Simulation summary

Ca2PbGeCl8 (No. 10) / r2SCAN+rVV10 / electric field gradient Vzz at Ca -0.78 ×10²¹ V/m² / quadrupole asymmetry parameter for calcium 0.93 / magnitude of e²qQ/h at the Ca site 0.765 MHz / highest nuclear quadrupole resonance frequency of calcium 0.149 MHz / electric field gradient Vzz at Pb 6.70 ×10²¹ V/m² / quadrupole asymmetry parameter for lead 0.58
Y2HfPt2 (No. 127) / r²SCAN / electric field gradient Vzz at Y -7.07 ×10²¹ V/m² / quadrupole asymmetry parameter for yttrium 0.45 / quadrupole asymmetry parameter for hafnium 0.00
YNbAsO (No. 129) / r²SCAN / electric field gradient Vzz at As -2.68 ×10²¹ V/m² / quadrupole asymmetry parameter for arsenic 0.00 / magnitude of e²qQ/h at the As site 20.1 MHz / highest nuclear quadrupole resonance frequency of arsenic 10.1 MHz / electric field gradient Vzz at O 1.07 ×10²¹ V/m² / quadrupole asymmetry parameter for oxygen 0.00
Zr5Ag (P4/mmm) / r²SCAN / electric field gradient Vzz at Ag -5.57 ×10²¹ V/m² / quadrupole asymmetry parameter for silver 0.00
Ba4CaCu2Fe4F28 (No. 5) / r2SCAN+U / electric field gradient Vzz at Ca 1.90 ×10²¹ V/m² / quadrupole asymmetry parameter for calcium 0.78 / magnitude of e²qQ/h at the Ca site 1.87 MHz / highest nuclear quadrupole resonance frequency of calcium 0.375 MHz / electric field gradient Vzz at Cu -13.7 ×10²¹ V/m² / quadrupole asymmetry parameter for copper 0.42
Ca2Ni4Ge3P (No. 99) / r²SCAN / electric field gradient Vzz at P 5.14 ×10²¹ V/m² / quadrupole asymmetry parameter for phosphorus 0.00
C18H15BrNO3P (P-1) / r2SCAN+rVV10 / electric field gradient Vzz at P -4.86 ×10²¹ V/m² / quadrupole asymmetry parameter for phosphorus 0.18 / electric field gradient Vzz at N -8.34 ×10²¹ V/m² / quadrupole asymmetry parameter for nitrogen 0.35 / magnitude of e²qQ/h at the N site 4.12 MHz / highest nuclear quadrupole resonance frequency of nitrogen 3.45 MHz
K2CuCrSe4 (No. 70) / r2SCAN+rVV10 / electric field gradient Vzz at Se -9.77 ×10²¹ V/m² / quadrupole asymmetry parameter for selenium 0.28
CoNi3Ir2 (No. 70) / r²SCAN / electric field gradient Vzz at Co -3.99 ×10²¹ V/m² / magnitude of e²qQ/h at the Co site 40.5 MHz / highest nuclear quadrupole resonance frequency of cobalt 8.26 MHz
SrMg4Pt2 (No. 136) / r²SCAN / electric field gradient Vzz at Sr 2.78 ×10²¹ V/m² / quadrupole asymmetry parameter for strontium 0.06 / magnitude of e²qQ/h at the Sr site 20.5 MHz / highest nuclear quadrupole resonance frequency of strontium 3.42 MHz / electric field gradient Vzz at Mg 1.84 ×10²¹ V/m² / quadrupole asymmetry parameter for magnesium 0.46
Mg3Pd2Ga7 (No. 15) / r²SCAN / electric field gradient Vzz at Pd -2.28 ×10²¹ V/m² / quadrupole asymmetry parameter for palladium 0.15 / magnitude of e²qQ/h at the Pd site 36.4 MHz / highest nuclear quadrupole resonance frequency of palladium 10.9 MHz
Ge5Te4Se (No. 12) / r2SCAN+rVV10 / electric field gradient Vzz at Se -2.83 ×10²¹ V/m² / quadrupole asymmetry parameter for selenium 0.60
SrPtIn3 (No. 107) / r²SCAN / electric field gradient Vzz at Sr 4.44 ×10²¹ V/m² / quadrupole asymmetry parameter for strontium 0.00 / magnitude of e²qQ/h at the Sr site 32.8 MHz / highest nuclear quadrupole resonance frequency of strontium 5.46 MHz
Sc2Mn3Si (No. 194) / r²SCAN / electric field gradient Vzz at Sc -1.44 ×10²¹ V/m² / quadrupole asymmetry parameter for scandium 0.90 / magnitude of e²qQ/h at the Sc site 7.68 MHz / highest nuclear quadrupole resonance frequency of scandium 1.50 MHz / electric field gradient Vzz at Mn 3.40 ×10²¹ V/m² / quadrupole asymmetry parameter for manganese 0.82
TiCu2P2 (No. 164) / r²SCAN / electric field gradient Vzz at Ti -0.87 ×10²¹ V/m² / quadrupole asymmetry parameter for titanium 0.00 / magnitude of e²qQ/h at the Ti site 5.21 MHz / highest nuclear quadrupole resonance frequency of titanium 1.12 MHz / electric field gradient Vzz at Cu 0.40 ×10²¹ V/m² / quadrupole asymmetry parameter for copper 0.00
Ti6MnGe2 (No. 189) / r²SCAN / electric field gradient Vzz at Mn 4.03 ×10²¹ V/m² / quadrupole asymmetry parameter for manganese 0.00 / magnitude of e²qQ/h at the Mn site 32.1 MHz / highest nuclear quadrupole resonance frequency of manganese 9.64 MHz / electric field gradient Vzz at Ge 6.54 ×10²¹ V/m² / quadrupole asymmetry parameter for germanium 0.00